| Compound | Space group | Theory | Result |
|---|---|---|---|
| AsCd2I | I-42d | optB88-vdW | unit-cell volume (16 atoms) 562.5 Å³ |
| Ca3Ga2Sb4 | Pnnm | r2SCAN+rVV10 | unit-cell volume 516.2 Å³; number of formula units Z 2 |